Computed values

[PBEsol+DMFT] Pt₄Ni₅ in I4/m, No. 87: electronic specific heat coefficient = 73.539 mJ/(mol K²)
[DFT-r2SCAN] Fe₈Co₂Ge in C2/m, No. 12: E_hull = 53 meV per atom, cohesive energy per atom = 4.67 eV atom⁻¹, DOS(EF) = 0.49 per eV per atom, band value of the electronic specific heat coefficient = 12.6 mJ/(mol K²), mass per unit volume = 8.17 g/cm3
[DFT-r2SCAN] Pd5Pt2Cu in I4/mmm: E_hull = 27 meV per atom, cohesive energy per atom = 4.51 eV atom⁻¹, DOS(EF) = 1.55 per eV per atom, band value of the electronic specific heat coefficient = 29.28 mJ/(mol K²), mass per unit volume = 14.01 g/cm3, DFT+SOC formation energy = -0.046 eV atom⁻¹
[DFT-r2SCAN] Ca₅AgZn₂ in I4/mcm, No. 140: E_hull = 0.0 meV per atom, cohesive energy per atom = 2.25 eV atom⁻¹, DOS(EF) = 0.78 per eV per atom, band value of the electronic specific heat coefficient = 14.80 mJ/(mol K²), mass per unit volume = 3.11 g/cm3
[DFT-r2SCAN] CaAu₅Zn in I4̄m2, No. 119: E_hull = 0.0 meV per atom, cohesive energy per atom = 3.41 eV atom⁻¹, DOS(EF) = 0.30 per eV per atom, band value of the electronic specific heat coefficient = 4.90 mJ/(mol K²), mass per unit volume = 13.68 g/cm3, DFT+SOC formation energy = -0.460 eV atom⁻¹
[r2SCAN, quasi-harmonic to first order, at constant pressure, with the electrons' part, if any] MnP-type RhSi: heat capacity at constant pressure at 300 K (r2SCAN) = 44.8 J/(mol K)
[PBEsol+DMFT] NiSe in R3̄m, No. 166, freestanding sheet, 2 layers: electronic specific heat coefficient = 5.290 mJ/(mol K²)
[DFT-r2SCAN] LaPdIn in P6̄2m, No. 189: CV,m at 50 K = 42.3 J/(mol K), CV,m at 100 K = 63.6 J/(mol K), CV,m at 200 K = 71.7 J/(mol K), CV,m at 298 K = 73.5 J/(mol K), CV,m at 600 K = 74.4 J/(mol K), CV,m at 1000 K = 74.7 J/(mol K)
[DFT-r2SCAN] Th₈Al₄H₁₁ in P4̄2m, No. 111: E_hull = 43 meV per atom, cohesive energy per atom = 4.30 eV atom⁻¹, DOS(EF) = 0.27 per eV per atom, band value of the electronic specific heat coefficient = 14.3 mJ/(mol K²), mass per unit volume = 8.73 g/cm3, DFT+SOC formation energy = -0.501 eV atom⁻¹
[r2SCAN+U] V₂MoSiO₆ in P1, No. 1: CV,m at 50 K = 11 J/(mol K), CV,m at 100 K = 49 J/(mol K), CV,m at 200 K = 127 J/(mol K), CV,m at 298 K = 175 J/(mol K), CV,m at 600 K = 226 J/(mol K), CV,m at 1000 K = 241 J/(mol K)
[DFT-r2SCAN] Ca₈IrAu₂ in Cm, No. 8: E_hull = 63 meV per atom, cohesive energy per atom = 3.21 eV atom⁻¹, DOS(EF) = 0.51 per eV per atom, band value of the electronic specific heat coefficient = 13.2 mJ/(mol K²), mass per unit volume = 4.34 g/cm3, DFT+SOC formation energy = -0.418 eV atom⁻¹
[r2SCAN+rVV10] NaInBr₄ in P2₁2₁2₁, No. 19: vibrational entropy at 50 K = 66.6 J/(mol K), vibrational entropy at 100 K = 138.0 J/(mol K), vibrational entropy at 200 K = 229.2 J/(mol K), vibrational entropy at 298 K = 286.2 J/(mol K), vibrational entropy at 600 K = 388.8 J/(mol K), vibrational entropy at 1000 K = 465.0 J/(mol K)
[PBEsol+DMFT] Ni₂AlB₂ in P2/m, No. 10: electronic specific heat coefficient = 2.695 mJ/(mol K²)
[r2SCAN+U] MoO₂ in Fm3̄m, No. 225: CV,m at 50 K = 2.7 J/(mol K), CV,m at 100 K = 14.1 J/(mol K), CV,m at 200 K = 37.8 J/(mol K), CV,m at 298 K = 52.5 J/(mol K), CV,m at 600 K = 68.1 J/(mol K), CV,m at 1000 K = 72.3 J/(mol K); vs experimental value: MoO2 (P21/c): heat capacity 55.98 J/(mol K) (298 K)
[PBEsol+DMFT] SiPdGe in P6̄2m, No. 189: electronic specific heat coefficient = 3.135 mJ/(mol K²)
[DFT-r2SCAN] Ca₃AgGe₃ in Cmcm, No. 63: E_hull = 41 meV per atom, cohesive energy per atom = 3.58 eV atom⁻¹, DOS(EF) = 0.15 per eV per atom, band value of the electronic specific heat coefficient = 2.52 mJ/(mol K²), mass per unit volume = 4.49 g/cm3
[DFT-r2SCAN] SrMgAsF in P4/nmm: vibrational entropy at 50 K = 11.2 J/(mol K), vibrational entropy at 100 K = 38.8 J/(mol K), vibrational entropy at 200 K = 88.4 J/(mol K), vibrational entropy at 298 K = 123.6 J/(mol K), vibrational entropy at 600 K = 190.4 J/(mol K), vibrational entropy at 1000 K = 240.8 J/(mol K)
[DFT-r2SCAN] MgPa₄O₁₀ in I4/m, No. 87: E_hull = 0.0 meV per atom, cohesive energy per atom = 7.46 eV atom⁻¹, DOS(EF) = 0.40 per eV per atom, band value of the electronic specific heat coefficient = 14.2 mJ/(mol K²), mass per unit volume = 9.53 g/cm3, DFT+SOC formation energy = -3.772 eV atom⁻¹
[DFT-r2SCAN] Li2O in Pnma: vibrational entropy at 50 K = 0.9 J/(mol K), vibrational entropy at 100 K = 5.4 J/(mol K), vibrational entropy at 200 K = 22.8 J/(mol K), vibrational entropy at 298 K = 41.1 J/(mol K), vibrational entropy at 600 K = 84.3 J/(mol K), vibrational entropy at 1000 K = 120.3 J/(mol K); vs experimental value: Li2O (Fm-3m): standard entropy 37.57 J/(mol K) (298 K)
[DFT-r2SCAN] Sr₈MgPt₂ in C2/m, No. 12: E_hull = 87 meV per atom, cohesive energy per atom = 2.85 eV atom⁻¹, DOS(EF) = 0.87 per eV per atom, band value of the electronic specific heat coefficient = 22.4 mJ/(mol K²), mass per unit volume = 4.31 g/cm3, DFT+SOC formation energy = -0.337 eV atom⁻¹
[PBEsol+DMFT] Rh4Co in R-3m, (10-11) surface, 6.9 Å film: electronic specific heat coefficient = 47.495 mJ/(mol K²)
[DFT-r2SCAN] Fe₃AuO in Cmcm, No. 63: E_hull = 230 meV per atom, cohesive energy per atom = 4.39 eV atom⁻¹, DOS(EF) = 0.35 per eV per atom, band value of the electronic specific heat coefficient = 4.15 mJ/(mol K²), mass per unit volume = 10.14 g/cm3, DFT+SOC formation energy = -0.357 eV atom⁻¹
[DFT-r2SCAN] CaMgAgZn2 in Imm2: E_hull = 70 meV per atom, cohesive energy per atom = 2.13 eV atom⁻¹, DOS(EF) = 0.50 per eV per atom, band value of the electronic specific heat coefficient = 5.85 mJ/(mol K²), mass per unit volume = 4.84 g/cm3
[DFT-r2SCAN] Hf₄AgSi₄ in C2/m, No. 12: E_hull = 73 meV per atom, cohesive energy per atom = 5.91 eV atom⁻¹, DOS(EF) = 0.33 per eV per atom, band value of the electronic specific heat coefficient = 6.93 mJ/(mol K²), mass per unit volume = 10.13 g/cm3, DFT+SOC formation energy = -0.690 eV atom⁻¹
[a learned potential, harmonic, on a structure that the potential relaxed and DFT didn't] NiMn₄O₅ in R3̄m, No. 166, element: O: edge ratio ν_high/ν_low of the lowest-lying vibrational band gap predicted by an ML potential (1 for a gapless spectrum) = 1, EZP (ML potential) = 53.9 meV per atom, vibrational entropy at 298 K from a machine-learning potential = 211 J/(mol K), MLIP-predicted mean oxygen phonon frequency = 378 cm⁻¹, √⟨u²⟩ per Cartesian direction for O at T = 298 K (machine-learned force field) = 0.074 Å
[PET-MAD, harmonic, at constant volume, on a structure that the potential relaxed and DFT didn't] W₃C₂ in Amm2, No. 38: harmonic heat capacity at 298 K by a learned potential = 97.5 J/(mol K)
[PBEsol with the coupling to phonons] Nb₂InC MAX phase: linear specific heat coefficient = 5.31 mJ/(mol K²); vs experimental value: Sommerfeld coefficient 12.6 mJ/(mol K²) (polycrystal, low-temperature heat capacity)
[DFT-r2SCAN] LaScP in P4/nmm: E_hull = 41 meV per atom, cohesive energy per atom = 4.96 eV atom⁻¹, DOS(EF) = 0.40 per eV per atom, band value of the electronic specific heat coefficient = 2.85 mJ/(mol K²), mass per unit volume = 5.01 g/cm3
[DFT-r2SCAN] Hf₂CoSn₂ in C2/m, No. 12: E_hull = 91 meV per atom, cohesive energy per atom = 5.10 eV atom⁻¹, DOS(EF) = 0.49 per eV per atom, band value of the electronic specific heat coefficient = 5.80 mJ/(mol K²), mass per unit volume = 11.06 g/cm3, DFT+SOC formation energy = -0.302 eV atom⁻¹
[DFT-r2SCAN] SrPt₂ZnAl in I4̄m2, No. 119: E_hull = 22 meV per atom, cohesive energy per atom = 4.55 eV atom⁻¹, DOS(EF) = 0.38 per eV per atom, band value of the electronic specific heat coefficient = 4.55 mJ/(mol K²), mass per unit volume = 9.59 g/cm3, DFT+SOC formation energy = -0.875 eV atom⁻¹
[DFT-r2SCAN] cementite-type Cr₃C: CV,m at 50 K = 6.4 J/(mol K), CV,m at 100 K = 31.2 J/(mol K), CV,m at 200 K = 65.2 J/(mol K), CV,m at 298 K = 80.4 J/(mol K), CV,m at 600 K = 94.0 J/(mol K), CV,m at 1000 K = 97.6 J/(mol K)
[DFT-r2SCAN] CeRuAl in Pnma, No. 62: E_hull = 43 meV per atom, cohesive energy per atom = 5.23 eV atom⁻¹, DOS(EF) = 0.88 per eV per atom, band value of the electronic specific heat coefficient = 6.21 mJ/(mol K²), mass per unit volume = 7.65 g/cm3